First-principles data

We ran r2SCAN+rVV10 on NiGa2S4 (space group #164) and found that its vibrational entropy (50 K) is 14.7 J/(mol K), its vibrational entropy (100 K) is 52.5 J/(mol K), its vibrational entropy (200 K) is 128.8 J/(mol K), its vibrational entropy (298 K) is 187.6 J/(mol K), its vibrational entropy (600 K) is 301.7 J/(mol K) and its vibrational entropy (1000 K) is 389.2 J/(mol K).